| crystal | space group | method | energy above hull (E_hull) [meV per atom] | ρ_calc [g/cm^3] |
|---|---|---|---|---|
| Ba2 Ca1 O14 Si4 V2 | P1, triclinic | r2SCAN+U | 96 | 3.95 |